First-principles data

Calculations on a neutral Te vacancy in CuZn2GaTe4 (I-42m) (Te-rich) with r2SCAN+rVV10 yield a unrelaxed formation energy of 4.05 eV and a change of net moment of 0.0 μB.
Calculations on a neutral silicon vacancy in orthorhombic Ba2Si (Pnma) (Si-rich) with r²SCAN yield a unrelaxed formation energy of 1.86 eV.
Calculations on a neutral germanium vacancy in pyrite-type GeN2 (Ge-rich) with r²SCAN yield a unrelaxed formation energy of 7.36 eV.
Calculations on a neutral magnesium vacancy in hexagonal Mg2Ga (P-62c) (site 6g at 0.28 0 0, Mg-rich) with r²SCAN yield a unrelaxed formation energy of 1.04 eV.
With r2SCAN+rVV10, we obtain for a neutral Ba vacancy in BaZn2Sb2 (Pnma) (Ba-rich) a unrelaxed formation energy of 3.58 eV.
Calculations on a neutral bismuth vacancy in triclinic Gd3BiO7 (P-1) (site 1b at 0 0 0.5, Bi-rich) with r²SCAN yield a unrelaxed formation energy of 11.29 eV and a change of net moment of 1 μB.
With r²SCAN, we obtain for a neutral nitrogen vacancy in monoclinic InAl7N8 (Cm) (site 4b at 0.03 0.27 0.19, N-rich) a unrelaxed formation energy of 5.42 eV and a change of net moment of 1 μB.
Calculations on a neutral oxygen vacancy in orthorhombic La3ScO6 (Cmc21) (site 4a at 0 0.46 0.73, O-rich) with r²SCAN yield a unrelaxed formation energy of 6.79 eV and a change of net moment of 0.0 μB.
With r²SCAN, we obtain for a neutral iron vacancy in monoclinic MnFe3B4 (Pm) (site 1a at 0.26 0 0.5, Fe-rich) a unrelaxed formation energy of 1.97 eV and a change of net moment of -3.2 μB.
With r²SCAN, we obtain for a neutral Rh vacancy in Y3Rh3Ga8 (Immm) (site 2d at 0.5 0 0.5, Rh-rich) a unrelaxed formation energy of 1.78 eV and a change of net moment of 0.0 μB.
Calculations on a neutral zirconium vacancy in orthorhombic MgScZr2N4 (Imma) (site 4d at 0.25 0.25 0.75, Zr-rich) with r²SCAN yield a unrelaxed formation energy of 6.56 eV and a change of net moment of 0.0 μB.
With r²SCAN, we obtain for a neutral cobalt vacancy in cubic Co21Ge2B6 (Fm-3m) (site 4a at 0 0 0, Co-rich) a unrelaxed formation energy of 1.10 eV and a change of net moment of -0.6 μB.
Calculations on a neutral cesium vacancy in orthorhombic Cs5U2S4ICl8 (Immm) (site 2a at 0 0 0, Cs-rich) with r2SCAN+rVV10 yield a unrelaxed formation energy of 4.10 eV.
Calculations on a neutral Ge vacancy in Sc4Rh7Ge6 (Im-3m) (Ge-rich) with r²SCAN yield a unrelaxed formation energy of 3.23 eV and a change of net moment of 0.0 μB.
Calculations on a neutral N vacancy in Y3NTe3 (P21/c) (N-rich) with r2SCAN+rVV10 yield a unrelaxed formation energy of 4.92 eV.
With r²SCAN, we obtain for a neutral bismuth vacancy in triclinic Bi3SbO7 (P-1) (site 2i at 0.26 0.5 0.88, Bi-rich) a unrelaxed formation energy of 7.70 eV and a change of net moment of 1 μB.
Calculations on a neutral titanium vacancy in Ti2GaN MAX phase (Ti-rich) with r²SCAN yield a unrelaxed formation energy of 3.72 eV and a change of net moment of 0.0 μB.
Calculations on a neutral In vacancy in Ca2In (Pnma) (In-rich) with r²SCAN yield a unrelaxed formation energy of 1.85 eV.
Calculations on a neutral sulfur vacancy in rhombohedral NiTi3S6 (R-3) (S-rich) with r²SCAN yield a unrelaxed formation energy of 3.51 eV.
Calculations on a neutral oxygen vacancy in tetragonal Ba11In6O3 (I4/mcm) (site 8e at 0.25 0.25 0.25, O-rich) with r²SCAN yield a unrelaxed formation energy of 6.45 eV.
With r²SCAN, we obtain for a neutral vanadium vacancy in orthorhombic VAs (Cmcm) (V-rich) a unrelaxed formation energy of 2.40 eV and a change of net moment of 2.1 μB.
With r²SCAN, we obtain for a neutral molybdenum vacancy in rhombohedral Mo15Se19 (R-3c) (site 36f at 0.01 0.16 0.71, Mo-rich) a unrelaxed formation energy of 2.66 eV and a change of net moment of 0.0 μB.
With r²SCAN, we obtain for a neutral P vacancy in PrZn3P3 (P63/mmc) (site 2d at 1/3 2/3 0.75, P-rich) a unrelaxed formation energy of 2.90 eV.
With r²SCAN, we obtain for a neutral barium vacancy in tetragonal Ba2Cr3As2O2 (I4/mmm) (Ba-rich) a unrelaxed formation energy of 5.27 eV.